Computed values

[r²SCAN] zinc-blende SnC (F-43m): cell volume V (8 atoms) = 128.9 Å³, volume per atom = 16.11 Å³
[PBEsol] Ni₂Pd (#15): unit cell volume = 142.8 Å³, number of formula units Z = 4
[r2SCAN+SOC] Pb₃Mg₂BaS₆ (#12): unit cell volume = 593.6 Å³, number of formula units Z = 2
[mBEEF] ordered Sr₀.₂₅Ba₀.₇₅S (#123): conventional cell volume (8 atoms) = 257.8 Å³
[PBE] cubic SrF₂ (#225): unit cell volume = 201.7 Å³, number of atoms in the cell = 12
[PBEsol] Ca2C3 (C2/m): conventional cell volume = 142.2 Å³, number of atoms in the cell = 10
[HSE06] IrAlLi₂O₄ (#10): unit cell volume (Z = 1) = 71.00 Å³
[r²SCAN] BePd2 (I4/mmm): cell volume (6 atoms) = 74.23 Å³
[r2SCAN+D4] Nb₂I₇Cl (#9): unit cell volume = 1456 Å³, number of formula units Z = 4
[r2SCAN+D3(BJ)] SrIn4 (I4/mmm): unit cell volume (Z = 2) = 286.2 Å³, volume per atom = 28.62 Å³
[PBEsol] Al₃Pd₂Y (#191): conventional cell volume = 103.1 Å³, number of atoms in the cell = 6
[PW91] Pb2ZrTiO6 (Pmm2): cell volume = 142.6 Å³, number of atoms in the cell = 10
[mBEEF] TlIrRuHf (#216): unit cell volume = 265.5 Å³, number of atoms in the cell = 16
[r²SCAN] RbN (#12): cell volume (Z = 40) = 3067 Å³
[r2SCAN+rVV10] CdScLiP₂ (#156): conventional cell volume (Z = 1) = 92.15 Å³
[PBE+U] Ti₃MgEu₂O₉ (#42): conventional cell volume (120 atoms) = 1392 Å³